First-principles data

Crystal; Symmetry; Functional; Result
MgO; P6₃mc, No. 186; BEEF-vdW; volume of the unit cell (8 atoms) 98.46 Å³
OsCl₄; Cmmm, No. 65; r2SCAN+rVV10; volume of the unit cell (10 atoms) 232.7 Å³
Ba₃SiO₄(O₂); C2/c, No. 15; r2SCAN meta-GGA; "volume of the unit cell 670.0 Å³; number of atoms in the cell 40"
Cu₂AlBS₄; I4̄, No. 82; r2SCAN meta-GGA; "volume of the unit cell 258.9 Å³; number of formula units Z 2; volume per atom 16.18 Å³"
TiRuNiSi₃; Pm, No. 6; DFT (PBEsol); "volume of the unit cell 154.9 Å³; number of formula units Z 2; volume per atom 12.91 Å³"
HfZrCN; P4/mmm, No. 123; DFT (PBE); "volume of the unit cell 49.52 Å³; number of atoms in the cell 4"
Zr₅Zn₂; C2/c, No. 15; r2SCAN meta-GGA; "volume of the unit cell (28 atoms) 574.3 Å³; volume per atom 20.51 Å³"
BeCd₃Se₂Te₂; Pmm2, No. 25; r2SCAN meta-GGA; "volume of the unit cell 228.9 Å³; number of formula units Z 1"
1T-HfSe2; P-3m1; r2SCAN+D3(BJ); "volume of the unit cell 75.25 Å³; number of atoms in the cell 3; volume per atom 25.08 Å³"
PdNi2; Fmmm; EAM (force field); volume of the unit cell (12 atoms) 148.6 Å³
ordered Ge₀.₈Sn₀.₂; R3m, No. 160; optB88-vdW; volume of the unit cell (hexagonal axes, 30 atoms) 810.1 Å³
CuIn₂SnO₆; P6̄m2, No. 187; PET-OMat-S (machine-learned potential); "volume of the unit cell 129.8 Å³; number of atoms in the cell 10"